With DFT (PBEsol), we obtain for Ta₂Nb₂CN₂ in Imm2, No. 44 a unit cell volume (14 atoms) of 166.0 Å³ and a volume per atom of 11.86 Å³. With DFT (PBEsol), we obtain for ordered PdPtSi₀.₅Ge₀.₅ in Imma, No. 74 a unit cell volume (24 atoms) of 364.4 Å³. Calculations on YW2B6 in P6/mmm with optB86b-vdW yield a unit cell volume of 86.38 Å³ and a number of atoms in the cell of 9. With r2SCAN meta-GGA, we obtain for Y2Ge3 in C2/m a unit cell volume of 217.5 Å³, a number of formula units Z of 2 and a volume per atom of 21.75 Å³. Calculations on RuTc₅Sb in P1̄, No. 2 with r2SCAN meta-GGA yield a unit cell volume of 1172 Å³ and a number of atoms in the cell of 70. Calculations on Sb2As2Se5I2 in P2 with r2SCAN+rVV10 yield a unit cell volume of 345.0 Å³, a number of formula units Z of 1 and a volume per atom of 31.36 Å³. Calculations on brookite TiO2 in Pbca with Buckingham (force field) yield a unit cell volume of 253.6 Å³, a number of atoms in the cell of 24 and a volume per atom of 10.56 Å³. Calculations on Zr₅SiN₈ in I4̄, No. 82 with DFT (PBE) yield a unit cell volume of 380.8 Å³, a number of atoms in the cell of 28 and a volume per atom of 13.60 Å³. With r2SCAN meta-GGA, we obtain for Pd₈Mn in C2/m, No. 12 a unit cell volume (18 atoms) of 268.4 Å³. With DFT-LDA, we obtain for ThO2 in I41/amd a unit cell volume (12 atoms) of 230.1 Å³. Calculations on Ni2ZnC in Fm-3m with DFT (PBEsol) yield a unit cell volume of 156.3 Å³ and a number of formula units Z of 4. Calculations on AlMnCo₂ in P4/mmm, No. 123 with r2SCAN meta-GGA yield a unit cell volume of 45.44 Å³ and a number of formula units Z of 1. Calculations on Au₇Al in P2/m, No. 10 with SevenNet-0 (machine-learned potential) yield a unit cell volume (8 atoms) of 142.1 Å³ and a volume per atom of 17.77 Å³. Calculations on Ti₂Ba₃O₆ in I4/mmm, No. 139 with DFT (PBEsol) yield a unit cell volume of 336.4 Å³, a number of formula units Z of 2 and a volume per atom of 15.29 Å³. With HISS, we obtain for Ca₂Sr₂SiGeO₈ in C2, No. 5 a unit cell volume of 400.4 Å³, a number of formula units Z of 2 and a volume per atom of 14.30 Å³. Calculations on Np₂PaNa₃Te₆ in C2/m, No. 12 with r2SCAN+rVV10 yield a unit cell volume (Z = 2) of 776.2 Å³ and a volume per atom of 32.34 Å³.